{"formula": "Ni2LiO4", "sg": "Imma", "xc": "r2SCAN+U", "maximum local moment m_max [μB]": 0.95, "saturation magnetization [T]": 0.18, "energy of the lowest non-ferromagnetic order relative to the ferromagnetic state [meV per magnetic atom]": 3}